Calculated properties

cubic Mg2Sn(111) on cubic InP(100), fit 4 by r2SCAN+rVV10 -> work of separation 1.19 J/m², shortest distance across 2.51 Å, interface dipole -0.755 eV
Fm-3m MgS(100) on Pnnm FeP2(101) by r2SCAN+rVV10 -> work of separation 0.72 J/m², shortest distance across 2.27 Å, interface dipole -0.97 eV
cubic SrPd2(110) on TaN(10-11) [P-62m] by r2SCAN+rVV10 -> work of separation 2.61 J/m², shortest distance across 2.07 Å, contact potential -0.23 eV
monoclinic LaVO4(010) on cubic CaF2(111) by r2SCAN+rVV10 -> work of separation 0.54 J/m², shortest distance across 2.36 Å, interface dipole 0.25 eV
cubic Pt(111) on cubic Rb2Te(111) by r2SCAN+rVV10 (remark: this method failed a lab check: work of separation) -> work of separation 1.05 J/m²
cubic AlP(110) on rhombohedral MnTiO3(01-12) by r2SCAN+rVV10 -> work of separation 1.18 J/m², shortest distance across 1.75 Å, interface dipole 1.41 eV
trigonal HfTe2(0001) on rhombohedral Ag3AsSe3(11-20) by r2SCAN+rVV10 (remark: this method failed a lab check: work of separation) -> work of separation 0.307 J/m²
cubic GaP(110) on cubic Ge(110) by r2SCAN+rVV10 -> work of separation 2.23 J/m², shortest distance across 2.37 Å, interface dipole 0.00933 eV
cubic GaN(110) on cubic Gd2O3(110) by r2SCAN+rVV10 -> work of separation 1.46 J/m², shortest distance across 1.90 Å, interface dipole 1.84 eV
hexagonal Sr(10-10) on rhombohedral Mo3Te4(10-11) by r2SCAN+rVV10 -> work of separation 1.81 J/m², shortest distance across 3.03 Å, contact potential -2.42 eV
trigonal MgBr2(0001) on cubic ZnSe(110) by r2SCAN+rVV10 -> work of separation 0.158 J/m², shortest distance across 3.51 Å, interface dipole -0.0811 eV
Mo(110) on TaN-ended TaN(0001) (ε-TaN structure) by r2SCAN+rVV10 -> work of separation 3.88 J/m², work of adhesion (at most twice the metal's surface energy) 3.88 J/m², contact angle 81.3 degrees, spacing 1.91 Å